Calculations on the 119Sn Mössbauer spectrum of Zr3Fe4Sn4 (space group Pnma) with DFT-r2SCAN yield an average Mössbauer isomer shift (IS) referenced to CaSnO3 or SnO2 of 1.62 mm/s.